DFT results

Q: What does DFT (PBEsol) give for Sr4CaO5 (No. 87)?
A: The harmonic average of the effective mass of holes over crystal directions is 0.828 m₀, the GH is 62.13 GPa, the VRH Young's modulus is 153.5 GPa, the elastic stiffness coefficient c11 is 185.7 GPa, the elastic stiffness coefficient c12 is 55.19 GPa and the elastic stiffness coefficient c13 is 50.31 GPa.

Q: What does r2SCAN meta-GGA give for the (321) surface of Fe2NiB (No. 82)?
A: The γ_surf is 2.51 J m⁻².